DFT results

Crystal & Symmetry & Method & Result \\
\hline
rhombohedral ZrSc$_2$MgO$_6$ & R3, #146 & MS0 & unit cell volume (hexagonal axes) 353.0 Å³; number of atoms in the cell 30; volume per atom 11.77 Å³ \\
tetragonal Ni$_2$CoSi$_6$ & I4/mmm, #139 & SevenNet-l3i5 (machine-learned potential) & unit cell volume (Z = 2) 235.8 Å³ \\
monoclinic Ga$_5$InTe$_6$ & Cm, #8 & PET-OMat-S+D3(BJ) (machine-learned potential) & unit cell volume (24 atoms) 736.2 Å³ \\
rhombohedral Sn$_5$Mg$_2$S$_5$Se$_2$ & R3m, #160 & r2SCAN & unit cell volume (hexagonal axes, Z = 3) 983.4 Å³ \\
orthorhombic Ag$_3$Sr & Pnma, #62 & MACE-MPA-0 (machine-learned potential) & volume of the conventional unit cell 393.0 Å³; number of atoms in the cell 16 \\
tetragonal CdBaAsF & P4/nmm, #129 & r2SCAN & volume of the unit cell 187.6 Å³; number of formula units Z 2 \\
monoclinic In$_2$CuAgTeS$_3$ & Cm, #8 & N12 & unit-cell volume (Z = 2) 389.3 Å³ \\
MoNi4Pt3 & I4/mmm & r2SCAN & unit-cell volume (Z = 2) 206.6 Å³ \\
YAu5 & F-43m & r2SCAN & unit cell volume 466.8 Å³; number of formula units Z 4; volume per atom 19.45 Å³ \\
monoclinic CuCr$_5$ & P2/m, #10 & r2SCAN+rVV10 & unit cell volume (Z = 1) 67.79 Å³ \\
orthorhombic NiAgW$_2$ & Pmmm, #47 & PBEsol & volume of the conventional unit cell (4 atoms) 57.89 Å³ \\
tetragonal AlFe$_2$ & I4/mcm, #140 & r2SCAN+rVV10 & unit cell volume (12 atoms) 154.8 Å³ \\